Simulation summary

When triclinic MnAgS2 (P-1, no. 2) is calculated with r2SCAN, the E above hull is 2 meV atom⁻¹, the atomisation energy per atom is 3.62 eV per atom and the mass density is 5.04 g/cm³.
When monoclinic Mg4GeSe6 (Cc, no. 9) is calculated with r2SCAN+rVV10, the E above hull is 49 meV atom⁻¹, the atomisation energy per atom is 3.62 eV per atom and the mass density is 3.87 g/cm³.
When Yb2Mn2O7 (Fd-3m) is calculated with r2SCAN+U, the E above hull is 0.0 meV atom⁻¹, the mass density is 7.96 g/cm³ and the spin-orbit-corrected formation energy per atom is -2.746 eV per atom.
We ran r2SCAN+U+rVV10 on Na2CuBr4 (C2/m) and found that its E above hull is 40 meV atom⁻¹ and its mass density is 3.76 g/cm³.
When Fe2TiO4 (P21) is calculated with r2SCAN+U, the E above hull is 45 meV atom⁻¹ and the mass density is 4.95 g/cm³. Measurements on Fe2TiO4 (ulvöspinel, Fd-3m) find a density of 4.78 g/cm³.
We ran r2SCAN on Cu2Ge(PO4)2(OH)2·4H2O (P21/c) and found that its E above hull is 0.0 meV atom⁻¹, its atomisation energy per atom is 4.24 eV per atom and its mass density is 3.09 g/cm³.
We ran r2SCAN+U+rVV10 on Cs4MnCl6 (Cc) and found that its E above hull is 66 meV atom⁻¹ and its mass density is 3.41 g/cm³.
We ran r2SCAN+rVV10 on monoclinic C10H12Cl2N2Si (C2/c, no. 15) and found that its E above hull is 236 meV atom⁻¹, its atomisation energy per atom is 4.70 eV per atom and its mass density is 1.50 g/cm³.